r²SCAN gives a F6K2Ti(0001) slab [No. 164] (terminated by K over 3 F, from the bulk band edges) a surface electron affinity of 3.00 eV.
r2SCAN+U gives the (11-2) surface of MnVF5 [C2/c] (ending in 2 F over F, from the bulk band edges) a surface electron affinity of 4.66 eV.
r2SCAN+rVV10 predicts that a Ba3I2Se4(11-1) slab [No. 15] (terminated by I over Ba, from the bulk band edges) has a surface electron affinity of 3.04 eV.
HSE gives a La3O3Sb(10-2) slab [No. 12] (terminated by 2 O over LaO, from the bulk band edges) a surface electron affinity of 1.79 eV.